Calculated properties

FeNi in Cm
functional: r²SCAN
occupation n_3d per Fe atom: 6.7
occupied Fe 3d band centre relative to E<sub>F</sub>: -3.07 eV
occupation n_3d per Ni atom: 8.8
occupied Ni 3d band centre relative to E<sub>F</sub>: -2.40 eV

bismuth vanadium oxide BiVO<sub>3</sub> in P2<sub>1</sub>/c
functional: r2SCAN+U
occupation n_6s per Bi atom: 1.8
band center ε_6s − E<sub>VBM</sub> of occupied Bi states: -9.80 eV
occupation n_6p per Bi atom: 1.3
band center ε_6p − E<sub>VBM</sub> of occupied Bi states: -5.54 eV
occupation n_3d per V atom: 3.1
band center ε_3d − E<sub>VBM</sub> of occupied V states: -2.56 eV

gold antimonide Au<sub>5</sub>Sb in C2/m
functional: r²SCAN
occupation n_5d per Au atom: 9.7
occupied Au 5d band centre relative to E<sub>F</sub>: -4.45 eV
occupation n_5s per Sb atom: 1.9
occupied Sb 5s band centre relative to E<sub>F</sub>: -9.40 eV
occupation n_5p per Sb atom: 3.4
occupied Sb 5p band centre relative to E<sub>F</sub>: -4.50 eV

sodium scandium neptunium sulfide Na<sub>4</sub>ScNp<sub>3</sub>S<sub>8</sub> in R-3m
functional: r²SCAN
occupation n_3d per Sc atom: 1.5
occupation n_6d per Np atom: 2.0
occupation n_5f per Np atom: 4.2
band center ε_5f − E<sub>VBM</sub> of occupied Np states: -0.78 eV
occupation n_3p per S atom: 4.8
band center ε_3p − E<sub>VBM</sub> of occupied S states: -3.49 eV

C14H9N3O3 in P21
functional: r2SCAN+rVV10
occupation n_2p per N atom: 3.0
band center ε_2p − E<sub>VBM</sub> of occupied N states: -4.50 eV

C18H12N6O4Zn in C2
functional: r2SCAN+rVV10
occupation n_3d per Zn atom: 9.9
band center ε_3d − E<sub>VBM</sub> of occupied Zn states: -4.49 eV
occupation n_2p per C atom: 2.7
band center ε_2p − E<sub>VBM</sub> of occupied C states: -4.85 eV
occupation n_2p per O atom: 4.8
band center ε_2p − E<sub>VBM</sub> of occupied O states: -2.59 eV

intermetallic Ba<sub>2</sub>Ag<sub>5</sub>Ga<sub>4</sub> in C2/m
functional: r²SCAN
occupation n_5p per Ba atom: 6.0
occupied Ba 5p band centre relative to E<sub>F</sub>: -14.10 eV
occupation n_4d per Ag atom: 9.8
occupied Ag 4d band centre relative to E<sub>F</sub>: -5.10 eV
occupation n_4s per Ga atom: 1.3
occupied Ga 4s band centre relative to E<sub>F</sub>: -6.65 eV

double perovskite Ba<sub>2</sub>LuReO<sub>6</sub>
functional: r²SCAN
occupation n_5p per Ba atom: 5.9
occupied Ba 5p band centre relative to E<sub>F</sub>: -13.05 eV
occupation n_5d per Lu atom: 1.3
occupied Lu 5d band centre relative to E<sub>F</sub>: -4.78 eV
occupation n_4f per Lu atom: 14
occupied Lu 4f band centre relative to E<sub>F</sub>: -3.83 eV

rubidium chromium telluride RbCr<sub>5</sub>Te<sub>8</sub> in C2/m
functional: r2SCAN+rVV10
occupation n_5p per Te atom: 4.5
occupied Te 5p band centre relative to E<sub>F</sub>: -2.96 eV

palladium bismuth phosphide Pd<sub>3</sub>Bi<sub>2</sub>P in Cmcm
functional: r²SCAN
occupation n_4d per Pd atom: 9.2
occupied Pd 4d band centre relative to E<sub>F</sub>: -3.36 eV
occupation n_6s per Bi atom: 1.9
occupied Bi 6s band centre relative to E<sub>F</sub>: -10.85 eV
occupation n_6p per Bi atom: 3.1
occupied Bi 6p band centre relative to E<sub>F</sub>: -2.94 eV

intermetallic YScRh<sub>4</sub>Ga<sub>2</sub> in P4/mmm
functional: r²SCAN
occupation n_4d per Y atom: 2.2
occupied Y 4d band centre relative to E<sub>F</sub>: -3.31 eV
occupation n_3d per Sc atom: 1.8
occupied Sc 3d band centre relative to E<sub>F</sub>: -2.94 eV
occupation n_4d per Rh atom: 8.4
occupied Rh 4d band centre relative to E<sub>F</sub>: -2.85 eV

intermetallic Y<sub>4</sub>RuGa<sub>12</sub> in Im-3m
functional: r²SCAN
occupation n_4d per Y atom: 2.3
occupied Y 4d band centre relative to E<sub>F</sub>: -2.60 eV
occupation n_4d per Ru atom: 7.5
occupied Ru 4d band centre relative to E<sub>F</sub>: -2.13 eV
occupation n_4s per Ga atom: 1.1
occupied Ga 4s band centre relative to E<sub>F</sub>: -6.23 eV

lanthanum iodide La<sub>2</sub>I<sub>5</sub> in P2<sub>1</sub>/m
functional: r2SCAN+rVV10
occupation n_5d per La atom: 1.9
occupation n_4f per La atom: 0.2
band center ε_4f − E<sub>VBM</sub> of occupied La states: -2.59 eV
occupation n_5p per I atom: 5.2
band center ε_5p − E<sub>VBM</sub> of occupied I states: -3.70 eV

erbium silicide Er<sub>5</sub>Si<sub>4</sub> in P2<sub>1</sub>/c
functional: r²SCAN
occupation n_5d per Er atom: 2.1
occupied Er 5d band centre relative to E<sub>F</sub>: -2.35 eV
occupation n_3p per Si atom: 3.1
occupied Si 3p band centre relative to E<sub>F</sub>: -2.43 eV

silver lead mercury bromide Ag<sub>2</sub>PbHgBr<sub>6</sub> in R3
functional: r2SCAN+rVV10
occupation n_4d per Ag atom: 9.9
band center ε_4d − E<sub>VBM</sub> of occupied Ag states: -2.37 eV
occupation n_6s per Pb atom: 2.0
band center ε_6s − E<sub>VBM</sub> of occupied Pb states: -7.17 eV
occupation n_6p per Pb atom: 1.4
occupation n_5d per Hg atom: 10

potassium zirconium tungsten oxide K<sub>2</sub>ZrW<sub>3</sub>O<sub>12</sub> in R-3m
functional: r²SCAN
occupation n_3p per K atom: 6.0
band center ε_3p − E<sub>VBM</sub> of occupied K states: -11.96 eV
occupation n_4d per Zr atom: 1.7
band center ε_4d − E<sub>VBM</sub> of occupied Zr states: -2.73 eV
occupation n_5d per W atom: 3.0
band center ε_5d − E<sub>VBM</sub> of occupied W states: -4.09 eV

intermetallic Sc<sub>2</sub>Zr in Cmcm
functional: r²SCAN
occupation n_3d per Sc atom: 1.8
occupied Sc 3d band centre relative to E<sub>F</sub>: -0.92 eV
occupation n_4d per Zr atom: 3.3
occupied Zr 4d band centre relative to E<sub>F</sub>: -1.03 eV

Tl3Cd2VF9 in P-3m1
functional: r2SCAN+U
occupation n_3d per V atom: 3.4
band center ε_3d − E<sub>VBM</sub> of occupied V states: -0.69 eV
occupation n_2p per F atom: 5.7
band center ε_2p − E<sub>VBM</sub> of occupied F states: -5.98 eV

C10H18Cl3EuN2O5 in P-1
functional: r2SCAN+rVV10
occupation n_3p per Cl atom: 5.6
band center ε_3p − E<sub>VBM</sub> of occupied Cl states: -0.97 eV

hafnium zirconium germanide HfZr<sub>2</sub>Ge<sub>2</sub> in P4/mbm
functional: r²SCAN
occupation n_4p per Ge atom: 3.0
occupied Ge 4p band centre relative to E<sub>F</sub>: -3.02 eV

TbMoB4 in Pbam
functional: r²SCAN
occupation n_5d per Tb atom: 2.0
band center ε_5d − E<sub>VBM</sub> of occupied Tb states: -3.61 eV
occupation n_4d per Mo atom: 5.0
band center ε_4d − E<sub>VBM</sub> of occupied Mo states: -3.06 eV
occupation n_2p per B atom: 2.5
band center ε_2p − E<sub>VBM</sub> of occupied B states: -4.16 eV

Rb<sub>2</sub>MnCl<sub>4</sub>F<sub>2</sub> in I4/mmm
functional: r2SCAN+U+rVV10
occupation n_2p per F atom: 5.6
band center ε_2p − E<sub>VBM</sub> of occupied F states: -3.14 eV

C17H13ClN2O in P-1
functional: r2SCAN+rVV10
occupation n_2p per C atom: 2.7
band center ε_2p − E<sub>VBM</sub> of occupied C states: -5.22 eV
occupation n_1s per H atom: 0.6
band center ε_1s − E<sub>VBM</sub> of occupied H states: -6.40 eV
occupation n_2p per O atom: 4.5
band center ε_2p − E<sub>VBM</sub> of occupied O states: -5.15 eV

strontium lanthanum silicide SrLa<sub>2</sub>Si<sub>2</sub> in P4/mbm
functional: r²SCAN
occupation n_5d per La atom: 2.2
occupied La 5d band centre relative to E<sub>F</sub>: -1.49 eV
occupation n_4f per La atom: 0.1
occupied La 4f band centre relative to E<sub>F</sub>: -1.17 eV
occupation n_3p per Si atom: 3.2
occupied Si 3p band centre relative to E<sub>F</sub>: -1.92 eV

rubidium gallium aluminum bromide RbGaAl<sub>2</sub>Br<sub>8</sub> in R-3
functional: r2SCAN+rVV10
occupation n_4p per Br atom: 5.4
band center ε_4p − E<sub>VBM</sub> of occupied Br states: -1.96 eV

intermetallic TaFe<sub>4</sub> in I4/m
functional: r²SCAN
occupation n_5d per Ta atom: 4.2
occupied Ta 5d band centre relative to E<sub>F</sub>: -2.74 eV
occupation n_3d per Fe atom: 6.8
occupied Fe 3d band centre relative to E<sub>F</sub>: -2.31 eV

intermetallic Ho<sub>2</sub>Pd<sub>2</sub>In in P4/mbm
functional: r²SCAN
occupation n_5p per In atom: 2.3
occupied In 5p band centre relative to E<sub>F</sub>: -2.25 eV

intermetallic VRh<sub>6</sub>Ga<sub>5</sub> in Cmmm
functional: r²SCAN
occupation n_4p per Ga atom: 2.1
occupied Ga 4p band centre relative to E<sub>F</sub>: -4.69 eV

lanthanum cobalt silicide La<sub>3</sub>CoSi<sub>3</sub> in C2/m
functional: r²SCAN
occupation n_5d per La atom: 2.3
occupied La 5d band centre relative to E<sub>F</sub>: -2.02 eV
occupation n_4f per La atom: 0.1
occupied La 4f band centre relative to E<sub>F</sub>: -1.55 eV
occupation n_3d per Co atom: 7.8
occupied Co 3d band centre relative to E<sub>F</sub>: -2.06 eV

RbK3Na2As2 in P3m1
functional: r2SCAN+rVV10
occupation n_4p per Rb atom: 6.0
band center ε_4p − E<sub>VBM</sub> of occupied Rb states: -11.95 eV
occupation n_3p per K atom: 6.0
band center ε_3p − E<sub>VBM</sub> of occupied K states: -14.75 eV
occupation n_4s per As atom: 1.8
band center ε_4s − E<sub>VBM</sub> of occupied As states: -8.61 eV

intermetallic Li<sub>2</sub>HfAl<sub>9</sub> in P4/mmm
functional: r²SCAN
occupation n_5d per Hf atom: 3.6
occupied Hf 5d band centre relative to E<sub>F</sub>: -2.70 eV
occupation n_3p per Al atom: 2.2
occupied Al 3p band centre relative to E<sub>F</sub>: -3.81 eV

intermetallic La<sub>11</sub>Co<sub>4</sub>Ga<sub>9</sub> in Cmmm
functional: r²SCAN
occupation n_4s per Ga atom: 1.2
occupied Ga 4s band centre relative to E<sub>F</sub>: -5.98 eV
occupation n_4p per Ga atom: 2.0
occupied Ga 4p band centre relative to E<sub>F</sub>: -1.65 eV